Calculated properties

Sc₄Ag₃ (I4/mmm) / r2SCAN / color coordinate L*: 75 / CIELAB a*: -2 / b* coordinate in CIELAB colour space: 1 / C*: 2
Cu₃Ga₇ (Im3̄m) / r2SCAN / color coordinate L*: 90 / CIELAB a*: 1 / b* coordinate in CIELAB colour space: -2 / C*: 2
Ti₃Ir₄Al (Pmma) / r2SCAN / color coordinate L*: 78 / CIELAB a*: 0.00 / b* coordinate in CIELAB colour space: 0.00 / C*: 0.00
SrCuSn₃ (I4mm) / r2SCAN / color coordinate L*: 81 / CIELAB a*: 1 / b* coordinate in CIELAB colour space: -2 / C*: 2